Within r2SCAN+rVV10, In2Ge2Te5 (P1) is found to have a density of 5.85 g/cm³, an energy above competing phases of 36 meV/atom, a cohesive energy of 3.12 eV/atom and a states at Fermi level of 0.07 per eV per atom.
Rh6SrSb3As (P-6m2) was studied in DFT-r2SCAN, where its volume equals 18 Å³/atom.
Within PBE0, silicon substituting for hafnium complexed with lanthanum substituting for hafnium in m-hafnium dioxide (remark: the host may rearrange around La_Hf–Si_Hf(+2)) is found to have a transition level above valence band (+2/0) of 0.71 eV.
PbPtTi (F-43m) was studied in DFT-HSE06, where its bulk modulus equals 143 GPa.
Within DFT-r2SCAN, RuLa2Ba4SbO12 (C2/m) (evaluated at temperature T = 300 K) is found to have a frequency below which heat is carried in 100 nm grains (50%) of 82 cm-1 and a frequency below which heat is carried in 100 nm grains (90%) of 273 cm-1.
Sr3In (P63/m) was studied in DFT-r2SCAN, where its bulk modulus equals 17 GPa.
NaPO3NH3 (P63) was studied in DFT-r2SCAN, where its calculated non-polar reference's band gap equals 3.92 eV.
Within DFT (LDA), antimony substituting for phosphorus (site 2 of 4) in Al4Ga3P4As3 (R3m) (on 1 of 12 sublattice sites) is found to have a calculated widest gap near the Fermi level of 1.162 eV and a calculated gap between filled and empty levels of 1.162 eV.
In4LaCa3 (P4/mmm) was studied in DFT-r2SCAN, where its absorption of a small sphere in water (400 to 700 nm) equals 21 μm²/μm³ and its absorption of a small sphere in water (700 to 1350 nm) equals 5.6 μm²/μm³.
PaS2Br2 (C2/m) was studied in r2SCAN+rVV10, where its net moment equals 0.2 μB/atom.
Within r2SCAN+rVV10 with HSE06 band edges, iodine substituting for tellurium in InTe (indium(II) telluride) (R3m) (site at 0 0 0.49, multiplicity 3, Wyckoff letter a) is found to have a zero phonon line (hole capture at charge -1) of 0.55 eV and a classical barrier to nonradiative capture (hole capture at charge -1) of 0.02 eV.
GaCuCoTi (F-43m) was studied in DFT-r2SCAN, where its volume equals 13 Å³/atom.